formula, symmetry, theory, remark, result
ZrNbRu2, Fm-3m, r²SCAN, the magnetic order is undecided, net moment per formula unit 0.27 μB
InGeTe2, R-3m, r2SCAN+rVV10, -, total magnetization 0.00 μB per formula unit
CaMgZn, Amm2, r²SCAN, -, net moment per formula unit 0.00 μB
LiBH4, Pmn21, r²SCAN, -, magnetic moment 0.00 μB/formula unit
TaReO6, C2/m, r2SCAN+rVV10, -, net moment per formula unit 0.00 μB
PrFe2GaPb, I4mm, DFT-LDA, not the ground state; 4f moments left out, magnetic moment per formula unit 3.21 μB
Re4STe7, P3m1, rev-vdW-DF2, doubtful; another spin order may be lower, magnetic moment per formula unit 1.85 μB
TiVNb2O8, C222, GGA-PBEsol, another spin order may be lower, total magnetic moment 2.50 μB per formula unit
HfCoPdIn, P4/nmm, BEEF-vdW, doubtful; another spin order may be lower, total magnetic moment 0.72 μB/formula unit
ScFeO3, P4mm, DFT-LDA, -, total magnetization 0.00 μB per formula unit
TiV2O4, C2/m, r2SCAN+U, -, total spin moment 0.00 μB per formula unit
Ag2NiGaF7, Imma, r2SCAN+U, -, total spin moment per formula unit 0.00 μB
Ba2ZrS4, I4/mmm, r²SCAN, -, magnetic moment 0.00 μB/formula unit
Ba15CaCu8O24, C2, r2SCAN+U, -, magnetic moment 0.00 μB per formula unit
Hf3Rh, Cmcm, r²SCAN, -, total magnetic moment 0.00 μB/formula unit
Mn2FeBr6, Pnnm, r2SCAN+rVV10, -, total magnetization 0.00 μB per formula unit
Ga2Sb4O8S, P-421c, r2SCAN+rVV10, -, total magnetization 0.00 μB per formula unit
RbCrV3O8, Cm, r2SCAN+U, the magnetic order is undecided, net magnetic moment 6.00 μB/formula unit
SrPb5Be24Hf6O42, P31m, r²SCAN, -, net moment per formula unit 0.00 μB
CdNiCl4, I-4, PBE+U, another spin order may be lower, total spin moment per formula unit 2.00 μB
Nb2VC3, C2/m, r²SCAN, -, magnetic moment per formula unit 0.00 μB
NaAgAu2Ti2O6, Cmcm, r²SCAN, -, total spin moment per formula unit 0.00 μB
Nd3SrN, Pm-3m, HSE, "doubtful: the cells may be in different spin or electronic states, so their differences needn't come from the stated change; another spin order may be lower", total magnetic moment 11.78 μB per formula unit
YCu3(OH)6Cl3, P-3m1, r2SCAN+U, -, total spin moment 0.00 μB/formula unit